phonons alone in r²SCAN, at 300 K run on C2 Ti1 V1 [#12] finished: electron mean free path λ at 300 K (r2SCAN) = 3.7 nm
phonons alone in r²SCAN, at 300 K run on HoPtSn [P-62m] finished: electron mean free path λ at 300 K (r2SCAN) = 11.3 nm